Calculated properties

Q: What does the Bethe-Salpeter equation for an X-ray absorption spectrum (on r²SCAN's bands) give for lithium orthotitanate in Cmcm, no. 63 (remark: at one of O's 2 sites)?
A: The σ<sub>abs</sub> at the first O K-edge XAS peak (BSE) is 1.79 Mb.